First-principles data

Compound	Space group	Functional	Result
TaW	Fd-3m	r²SCAN+SOC	calculated band gap 0.00 eV
F-43m ZnSe(110) on Cmce LaOS(111)	-	r²SCAN+rVV10	work of separation 0.41 J/m²; shortest distance across 2.32 Å; interface dipole 0.76 eV